derived from displacements and Berry phases for the dielectric response (r2SCAN) predicts that Gd2Hf4O11 (space group Cm) has an average frequency of the IR-active modes of 249 cm-1.